DFT results

Compound & Symmetry & Method & Volume per atom [Å^3/atom] \\
\hline
PaTe$_{5}$ & Cmcm & r2SCAN+rVV10 & 34.6 \\
MgRhCuGa & F-43m & r²SCAN & 13.9 \\
MgLaNi$_{2}$Sb$_{2}$ & P$\bar{3}$m1 & HSE06 & 20.0 \\
Ca3N2 & R-3c & r²SCAN & 18.1 \\